| Compound | Space group | System | Functional | Remark | γ$_{surf}$ [J/m^2] |
|---|---|---|---|---|---|
| BiMnO(PO4) | P21/c | (010) surface, ending in O over O | r2SCAN+U | - | 0.78 |
| Pd$_{4}$Ge(010) slab | P$\bar{1}$, No. 2 | - | DFT (r2SCAN) | - | 1.42 |
| Cs$_{2}$PdH$_{4}$(101) slab | P4$_{2}$/mnm, No. 136 | Cs termination above 2 H | r2SCAN+rVV10 | - | 0.18 |
| PdAuIn$_{2}$(10$\bar{1}$0) slab | P$\bar{3}$m1, No. 164 | 10.9 Å slab | MACE-MPA-0 (machine-learned potential) | - | 0.58 |
| RhPdP(100) slab | Pnma, No. 62 | Pd termination above Rh | DFT (r2SCAN) | - | 1.51 |
| LuCo$_{2}$Ge$_{2}$(001) slab | I4/mmm, No. 139 | a half layer of Lu termination above Ge | DFT (r2SCAN) | - | 1.50 |
| Sc$_{3}$S$_{4}$(31$\bar{1}$) slab | C2/m, No. 12 | - | DFT (r2SCAN) | - | 0.56 |
| Ca$_{4}$As$_{2}$Te(100) slab | I$\bar{4}$2d, No. 122 | - | r2SCAN+rVV10 | - | 0.81 |
| delta-ZrH$_{2}$(110) slab | Fm$\bar{3}$m, No. 225 | - | DFT (r2SCAN) | - | 1.58 |
| MgAuZn2 | I-4m2 | (100) surface, 6.1 Å film | hybrid DFT (HSE06) | doubtful: it includes the strain energy of another functional's geometry | 0.94 |
| BeAl$_{2}$C$_{2}$(100) slab | P$\bar{4}$m2, No. 115 | - | DFT (r2SCAN) | may be polar | 2.31 |
| Ti2Ni-type Mg$_{2}$Pd(111) slab | - | - | DFT (r2SCAN) | - | 1.00 |
| Ir$_{2}$NiCu$_{2}$Al$_{5}$(010) slab | Amm2, No. 38 | 6.3 Å slab | r2SCAN+rVV10 | doubtful: it includes the strain energy of another functional's geometry | 1.76 |
| La$_{9}$Co$_{2}$Bi$_{9}$(210) slab | I4/mmm, No. 139 | - | DFT (PBEsol) | - | 0.67 |
| Sb$_{2}$TeS$_{2}$(101) slab | Pnma, No. 62 | - | r2SCAN+rVV10 | perhaps lowered by a distortion | 0.18 |
| CaSn$_{2}$Te$_{3}$(10$\bar{1}$0) slab | P$\bar{3}$m1, No. 164 | 15.4 Å slab | DFT (r2SCAN) | - | 0.36 |
| Y$_{2}$AlGe$_{3}$(100) slab | Pnma, No. 62 | - | DFT (r2SCAN) | - | 0.81 |
| NbAu$_{2}$(10$\bar{1}$0) slab | P6/mmm, No. 191 | Au termination above Nb | DFT (r2SCAN) | - | 2.07 |
| melilite-type Ba$_{2}$MgGe$_{2}$O$_{7}$(001) slab | - | - | DFT (r2SCAN) | - | 0.91 |
| Rb$_{2}$Pb$_{2}$O$_{3}$(100) slab | I2$_{1}$3, No. 199 | - | r2SCAN+rVV10 | - | 0.53 |
| Sr2BeAs2 | Pmmn | (101) surface | r2SCAN+rVV10 | - | 0.69 |
| SrPb2Te3 | P-3m1 | (11-20) surface, 9.2 Å film | r2SCAN+rVV10 | doubtful: it includes the strain energy of another functional's geometry | 0.50 |
| ScPd(111) slab | Pm$\bar{3}$m, No. 221 | - | DFT (r2SCAN) | - | 1.46 |
| Ta$_{4}$C$_{3}$(10$\bar{1}$7) slab | R3m, No. 160 | - | DFT (r2SCAN) | - | 2.59 |
| Ca$_{2}$PN$_{3}$(001) slab | Cmce, No. 64 | 5.6 Å slab | HISS | doubtful: it includes the strain energy of another functional's geometry | 1.29 |
| Lu$_{2}$ZrO$_{5}$(120) slab | P$\bar{1}$, No. 2 | - | DFT (r2SCAN) | - | 0.98 |
| Ta7Rh24Pt9 | P-6m2 | (0001) surface | DFT (r2SCAN) | - | 1.55 |
| MgRuCoSi(110) slab | F$\bar{4}$3m, No. 216 | 12.3 Å slab | hybrid DFT (HSE06) | doubtful: it includes the strain energy of another functional's geometry | 2.03 |
| RuCo$_{2}$CuAl$_{4}$(100) slab | I4/mmm, No. 139 | 9.8 Å slab | PET-OMat-S (machine-learned potential) | - | 1.91 |
| Hf$_{5}$Ir$_{3}$B(0001) slab | P6$_{3}$/mcm, No. 193 | - | DFT (PBEsol) | - | 2.02 |
| Mg$_{2}$HgZnTe$_{4}$(100) slab | I$\bar{4}$, No. 82 | - | r2SCAN+rVV10 | - | 0.55 |
| Hf2RuAl3 | P63/mmc | (10-10) surface | DFT (r2SCAN) | - | 1.83 |